First-principles data

## Fe₅GeB₂ [I4/mcm], u: 7.6, double counting: fixed, bands: pbesol, kelvin: 600
PBEsol+DMFT at 600 K with U = 7.6 eV and a fixed double counting, paramagnetic results
Eg (DMFT, paramagnetic): 0.0 eV
DMFT mass enhancement: 3.16
Sommerfeld coefficient γ per formula unit from DMFT: 136.3 mJ/(mol K²)
largest screened local moment along one axis from paramagnetic DMFT: 1.43 Bohr magnetons
largest equal-time local moment along one axis in DMFT: 2.15 Bohr magnetons

## zinc-blende BeTe (110)/cubic Li₂AgSb (110)
r²SCAN+rVV10 results
separation work: 0.341 J/m²
shortest film–substrate distance: 2.36 Å
interface dipole: 0.179 eV

## 2D heterostructure antimonene/In2Se3-up
r²SCAN+rVV10 with HSE06 band edges results
remark: unreliable, as it has next to no gap; this method failed a lab check: barrier for holes
hole barrier from In₂Se₃-up into antimonene: -1.43 eV

## Sr₆ZrO₈ [Fm3̄m], P = 6 GPa
r²SCAN results
computed Eg: 4.37 eV

## MgHf₂Co₂CuSb₃ [P3m1]
r²SCAN results
computed direct band gap: 1.07 eV

## SmAuAs₂ [Pnma]
r²SCAN results
shear modulus: 41 GPa
Young's modulus E: 104 GPa

## BiB₂O₄F [P3₂], at a temperature of 300 K
r²SCAN results
median heat-carrier MFP: 39 nm
median group velocity vg of the heat carriers: 2.6 km s⁻¹
median phonon lifetime (heat-carrying modes): 11 ps

## PHS₂ [Pna2₁]
r²SCAN+rVV10 shifted to the HSE06 gap results
refractive index for 589 nm light polarised parallel to the a-axis: 2.24
index of refraction along b at a wavelength of 589 nm: 2.50
nc(589 nm): 2.39

## Sc₄HfZn₅ [P4/mmm]
r²SCAN results
unscreened free-electron (Drude) plasma energy: 3.59 eV
smallest principal value of unscreened ħω_p: 2.61 eV
lowest plasmon frequency: 13.76 eV
solar absorptance at zero transmittance: 48 %
light transmittance τv of a 10 nm layer: 25 %
hyperbolic bandwidth: 0.00 eV

## CdPb₃Se₂Te₂ [R3m]
GFN1-xTB (tight binding) results
volume: 27.6 Å³ per atom

## monolayer MoSe2 on CuZn(110)
r²SCAN+rVV10 results
unrelaxed work of separation W_sep: 0.707 J/m²
out-of-plane spacing between the 2D layer and the electrode: 2.615 Å
contact work function: 4.821 eV
vacuum level change (sheet-covered minus bare surface): -0.410 eV

## L1₀-ordered AgAu
r²SCAN results
spectral reflectance R(λ) at 450 nm: 39 %
spectral reflectance R(λ) at 550 nm: 89 %
spectral reflectance R(λ) at 633 nm: 93 %
spectral reflectance R(λ) at 650 nm: 93 %

## CoPd₅P [P4/mmm]
r²SCAN with spin–orbit coupling results
magnetic hardness parameter √(K/(μ₀M_s²)): 1.84
theoretical maximum energy product: 23 kJ/m³
spin contribution to the magnetization: 0.34 T

## Cu₂InAlSe₄ [I4̄2m], (100)-oriented surface, 8.5 Å thick
HSE12 results
computed Eg: 1.42 eV

## FrYbCl₃ [Pm3̄m]
r²SCAN+rVV10 results
maximum phonon wavenumber: 281 cm-1
maximum ωLO(Γ): 267 cm-1
arithmetic mean of the phonon frequencies: 109 cm-1
θD (from mean phonon frequency): 209 K
maximum phonon gap width Δω_max: 108 cm-1
ZPVE: 20.2 meV atom⁻¹

## Eu₂O₂Se [P3̄m1], -1% [112̄0] uniaxial strain
PBEsol results
volume: 17.9 Å³ per atom